Calculated properties

Calculations on a dysprosium-for-barium substitution in Zr3Ba4O10 (space group I4/mmm, #139) (at (0, 0, 0.3) on a 4e lattice site) with r²SCAN with HSE06 band edges (remark: further charges may be stable; 4f levels left out) yield a transition level ε(+/0) measured from the VBM of 4.68 eV and a transition level ε(+/0) measured down from the CBM of 0.00 eV.